DFT results

YSc3V2B12 (P6/mmm), spin-orbit: if heavy by phonons alone in r2SCAN, at 300 K => intrinsic (phonon-limited) resistivity ρ_e-ph at T = 300 K (r²SCAN plus SOC correction, if any) 22.03 micro-ohm cm, r2SCAN electron mean free path at 300 K, including any spin-orbit correction 10.3 nm